{"compound": "BaZrNbSe₅", "space_group": "P1̄", "method": "DFT-r2SCAN", "mass per unit volume [g cm⁻³]": 5.35, "cohesive energy per atom [eV atom⁻¹]": 4.82}
{"compound": "skutterudite Sn₃Ir₂Se₃", "method": "DFT-r2SCAN", "formation energy from the elements [eV atom⁻¹]": -0.53}